Calculated properties

* Fr2RbScF6 (Fm-3m): r2SCAN meta-GGA electron effective mass 0.42 electron masses
* ZnCuPd (P21/m): r2SCAN meta-GGA reflectance (450 nm) 55 %, reflectance (550 nm) 61 %, reflectance (633 nm) 62 %, reflectance (650 nm) 63 %
* U2AcRb3Te6 (C2/m): r²SCAN+rVV10 electron mass (along b) 0.38 m_e, electron mass (at 2° from a) 0.40 m_e, electron mass (at 2° from the normal to the ab plane) 0.68 m_e
* PbIn2BaO6 (R-3): r2SCAN meta-GGA volume 17.6 Å³ per atom
* diopside-type MgCaGe2O6, holes: r²SCAN + SOC Seebeck coefficient at 300 K (doping 1e+18 per cm³) 664 μV/K, Seebeck coefficient at 300 K (doping 1e+19 per cm³) 466 μV/K, Seebeck coefficient at 300 K (doping 1e+20 per cm³) 273 μV/K, Seebeck coefficient at 300 K (doping 1e+21 per cm³) 115 μV/K
* SrMgIrO6 (P312): r2SCAN meta-GGA magnetic moment 0.11 μB per atom
* CdRb2PH (P21/m): r²SCAN+rVV10 distance to the next valence band 0.00 eV
* SrMgO2 (Pnma), at 300 K: r2SCAN meta-GGA lattice thermal conductivity (a) 6.8 W/(m K), lattice thermal conductivity (b) 9.3 W/(m K), lattice thermal conductivity (c) 4.6 W/(m K)
* a-HZO (Zr:Hf = 93:7): r²SCAN+rVV10 (remark: a learned potential made the glass; this method failed its lab check; its conductivities tend to be low) Allen-Feldman thermal conductivity at 300 K 1.04 W/(m K), thermal diffusivity at 300 K 0.407 mm²/s
* Ag3Pd2Y (P6/mmm): r2SCAN meta-GGA wavelength (dip in reflectance) 530 nm, reflectance (dip in reflectance) 45 %
* FeSi2 (iron disilicide) (C2/m): r2SCAN meta-GGA resistivity times mean free path along worst axis 61.5 ×10⁻¹⁶ Ω m², spin polarisation of current -8 %
* Zn3Pt2Ni (P4/mmm): r2SCAN meta-GGA absorption of a small sphere in water (400 to 700 nm) 21 μm²/μm³, absorption of a small sphere in water (700 to 1350 nm) 5.1 μm²/μm³
* Sc39N34 (P-3m1): r2SCAN meta-GGA formation energy -2.03 eV per atom
* monolayer PbI2 on CoSi2(110): r²SCAN+rVV10 with HSE06 band edges (remark: this method failed a lab check: a barrier's change between two contacts, against spectra) hole barrier 2.07 eV
* SnGe3 (P-4m2): HSE06 hybrid DFT calculated band gap with spin-orbit coupling 0.00 eV
* SrZnO2 (Pnma): TASK calculated excess of the least direct gap over the band gap in TASK 0.00 eV
* CoRhMo2 (P4/mmm): MACE-MPA-0 (machine-learned potential) bulk modulus 272 GPa
* cristobalite-type BAsO4 (I-4), Si on B's site: HSE06 hybrid DFT transition level above valence band (+1/-1) 4.88 eV, transition level below conduction band (+1/-1) 1.98 eV
* NiAuBa2Sb2 (P-6m2): MACE-MPA-0 (machine-learned potential) shear modulus (Hill average) 25.74 GPa, Young's modulus (Hill average) 65.49 GPa, elastic constant C11 101.6 GPa, elastic constant C12 46.28 GPa, elastic constant C13 25.33 GPa, elastic constant C33 58.86 GPa
* Al2ZrSc3 (P4/mmm): r2SCAN meta-GGA unscreened plasma energy of free electrons 3.40 eV, least unscreened plasma energy over polarisations 1.93 eV, lowest plasmon 14.57 eV, plasmonic quality −ε1/ε2 at 633 nm 0.04, sunlight absorbed by an opaque piece 43 %, daylight through a 10 nm film 22 %
* LaZn3P3 (Pnma): r2SCAN meta-GGA band centre from the valence band top (filled shells, P 3p) -2.79 eV
* Sn2VS3Se3 (R3): r²SCAN+D3(BJ) (remark: without LO-TO splitting) highest zone-center phonon 354 cm⁻¹
* Al0.5625Ga0.4375As0.4375Sb0.5625/In0.1875Al0.0625Ga0.75As0.5Sb0.5 on InP(001): HSE06 + SOC electron barrier from the first layer into the second -0.579 eV, hole barrier from the first layer into the second -0.217 eV, calculated first layer's gap 1.45 eV, calculated second layer's gap 0.653 eV
* C3H5AuIN (P21/m): rVV10 (remark: without LO-TO splitting) highest zone-center phonon 3038 cm⁻¹
* Eu5Cd2Sb5F (Cmcm): r²SCAN+rVV10 net spin moment (with spin-orbit coupling) 34.59 μB per formula unit
* UTlK2Br6 (C2/m): r²SCAN+U nearest neighbours (U–Br) 2.92 Å, nearest neighbours (Tl–Br) 3.24 Å, nearest neighbours (K–Br) 3.30 Å
* pyrite-type MgSe2 (Pa-3), holes: HSE06 + SOC Seebeck coefficient at 900 K (doping 1e+18 per cm³) 741 μV/K, Seebeck coefficient at 900 K (doping 1e+19 per cm³) 543 μV/K, Seebeck coefficient at 900 K (doping 1e+20 per cm³) 345 μV/K, Seebeck coefficient at 900 K (doping 1e+21 per cm³) 151 μV/K
* C10H12O3 (P21): r²SCAN+rVV10 elastic constant (C11) 56.1 GPa, elastic constant (C12) 14.8 GPa, elastic constant (C13) 14.0 GPa, elastic constant (C22) 15.5 GPa, elastic constant (C23) 10.0 GPa, elastic constant (C33) 23.2 GPa
* a-HfSiO4, As_Si defect, mean over sites: r2SCAN meta-GGA (remark: the same calculation in HSE06 failed its lab check; a learned potential made the glass) transition level above valence band (+1/0) 2.70 eV, transition level above valence band (0/-1) 1.15 eV, transition level above valence band (+1/-1) 1.93 eV
* La3Y5Sb8 (R-3m): MACE-MPA-0 (machine-learned potential) lowest optical phonon at the zone centre (negative if imaginary) 61.38 cm⁻¹
* InSbTe3 (R3m): rev-vdW-DF2 depth of a free layer's highest filled level below the vacuum's 5.242 eV, net moment of a free layer 0 μB per nm², calculated excess of a free layer's least direct gap over its band gap 0.69 eV, calculated excess of a free layer's band gap over the crystal's 0.29 eV
* Ga2AlTe3 (C2/m), temperature: 600, bands: hse06, carriers: holes, doping: 19: strained cells' stresses (r²SCAN) longitudinal modulus, as AMSET was given it 28 GPa